Calculated properties

ε-ZrH2 (I4/mmm) | DFT-PBE | second-order elastic constant C33 153.6 GPa | second-order elastic constant C44 36.30 GPa | Poisson's ratio (Voigt–Reuss–Hill average) 0.384 | vL (polycrystal) 5.614 km s⁻¹ | S-wave velocity of the polycrystalline material 2.435 km s⁻¹ | Debye temperature from elastic constants 391.0 K
Zr₂VCN₂ (P3m1) | DFT-PBEsol | second-order elastic constant C33 452.3 GPa | second-order elastic constant C44 195.4 GPa | intraband plasma frequency ωp (isotropic average) 4.368 eV | Drude ħω_p (ab-plane component) 4.478 eV | Drude ħω_p (c-axis component) 4.138 eV | directionally averaged resistivity–mean free path product 12.61 10⁻¹⁶ Ω m²
GaAuSc (P6₃mc) | DFT-PBEsol | second-order elastic constant C33 101.6 GPa | second-order elastic constant C44 47.87 GPa | Poisson's ratio (Voigt–Reuss–Hill average) 0.304 | vL (polycrystal) 4.191 km s⁻¹ | S-wave velocity of the polycrystalline material 2.223 km s⁻¹ | Debye temperature from elastic constants 283.1 K
PtRuZrSi₂ (I4̄m2) | DFT-PBEsol | second-order elastic constant C33 367.2 GPa | second-order elastic constant C44 79.38 GPa | intraband plasma frequency ωp (isotropic average) 4.947 eV | Drude ħω_p (ab-plane component) 4.321 eV | Drude ħω_p (c-axis component) 6.006 eV | directionally averaged resistivity–mean free path product 12.91 10⁻¹⁶ Ω m²